Task: estimate the r2SCAN with HSE06 band edges result for N on P's site in 2-MnP4 in P-1 (site 2i at 0.4 0.3 0.96).
Answer: E_ZPL (hole capture, initial charge -1) 1.21 eV, relaxation energy for hole capture in charge state -1 0.40 eV, average phonon energy for hole capture in charge state -1 24 meV, HR factor S, lower limit (h⁺ capture, charge state -1) 17.2, classical energy barrier for hole capture by multiphonon emission at charge -1 0.40 eV and vertical emission energy for radiative hole capture by the -1 state 0.80 eV

Task: estimate the r2SCAN with HSE06 band edges result for antimony-site oxygen in Cu₃Tb₃Sb₄ in No. 220.
Answer: 0–0 transition energy for electron capture starting from charge state +1 0.38 eV, Franck–Condon shift for electron capture at charge +1 0.51 eV, mean energy of the phonons coupled to electron capture by a center of charge +1 5 meV, Huang–Rhys factor (lower bound) for electron capture in the +1 charge state 94.5 and classical barrier height E_b for radiationless electron capture at defect charge +1 0.01 eV